Computed values

| compound | symmetry | case | method | remark | E_f [eV] |
|---|---|---|---|---|---|
| orthorhombic Al3Ga3PAs5 | #25 | neutral Ga on the As site (Ga_{As}) (next to 4 Al), 24-atom cell, from the pure elements | r²SCAN | - | 3.29 |
| tetragonal Be2CaN2 | #140 | neutral N vacancy (V_{N}), N-rich | r²SCAN+rVV10 | - | 5.45 |
| orthorhombic Al2InN3 | #36 | neutral N vacancy (V_{N}), site 4a at 0 0.2 0.58, N-rich | r²SCAN | - | 3.82 |
| tetragonal AlRh4Ca2Si3 | #115 | neutral Al vacancy (V_{Al}), 40-atom cell, from the pure elements | r²SCAN | doubtful | 1.36 |